First-principles data

compound & space group & functional & electronic dielectric permittivity ε_el (r2SCAN meta-GGA) & lab value \\
\hline
lanthanum fluoride & P-3m1 & r²SCAN & 2.32 & - \\
α-lithium aluminum oxide & - & r²SCAN & 2.91 & - \\
LiPaUO6 & P3112 & r²SCAN & 6.11 & - \\
BaAl4Se7 & Pc & r²SCAN & 5.15 & - \\
AlBO3 & C2/c & r²SCAN & 3.08 & - \\
Mg2SnSiN4 & I-42m & r²SCAN & 4.94 & - \\
Li5AlO4 & Pmmn & r²SCAN & 2.66 & - \\
FeAsTe & P21/c & r²SCAN & 21.33 & - \\
chalcopyrite zinc germanium arsenide & - & r²SCAN & 13.30 & - \\
Na2BeB2O5 & C2/c & r²SCAN & 2.43 & - \\
chalcopyrite ZnGeP2 & I-42d & r²SCAN & 10.55 & electronic permittivity = 10.07 (chalcopyrite) \\